| Compound | Space group | Theory | Calculated band gap [eV] |
|---|---|---|---|
| ordered AlP₀.₅Sb₀.₅ | No. 8 | evGW@r2SCAN | 1.70 |
| La₁₀MgTi₇O₃₀ | No. 143 | G0W0 with spin-orbit coupling | 4.52 |
| C₁₁H₁₅Cl₂NO₆ | No. 2 | HSE06 | 2.37 |
| PbCdIn₂Cl₆ | No. 99 | r2SCAN+rVV10 | 3.12 |